Computed values

formula, symmetry, theory, E_f [eV per atom]
AlGaLi2O4, I-4, r2SCAN+D3(BJ), -2.65
C3H4N3ORbS3, P-1, r2SCAN+rVV10, -0.41
NbY2S5, Pnma, r2SCAN+rVV10, -1.92
FeScB2, Pnma, DFT-r2SCAN, -0.59
Sn2CeBaS6, Pmc21, DFT-r2SCAN, -1.40
MnCaBa2O6, C2/c, r2SCAN+U, -2.47
Ga2PtIrCa, P4/nmm, DFT-r2SCAN, -0.80
HgZnSSe, P63mc, DFT-HSE06, -0.56